Calculated properties

Q: What does optPBE-vdW give for Mg6TlGaN (F-43m)?
A: The volume of the unit cell is 679.7 Å³ and the number of atoms in the cell is 36.